Calculated properties

AlI$_2$Br [#36] | HSE06 with spin-orbit coupling | HSE06 single-axis weight of the spin polarisation at the bottom of the conduction band 78 % | spin splitting at the bottom of the conduction band with the HSE06 hybrid functional 3 meV | E$_g$ (HSE06+SOC) 3.87 eV | fraction of the valence-band-edge spin texture along a single axis (HSE06) 100 % | valence-band-edge spin splitting calculated with HSE06 31 meV | α$_R$ (CBM, HSE06) 0.14 eV Å